Simulation summary

Formula & Symmetry & Theory & Result \\
\hline
FeMo5Co & Amm2 & DFT (PBEsol) & cell volume 395.1 Å³; number of formula units Z 4; volume per atom 14.11 Å³ \\
AgMg2ScS4 & P2/m & DFT (r2SCAN) & unit cell volume 147.4 Å³; number of formula units Z 1 \\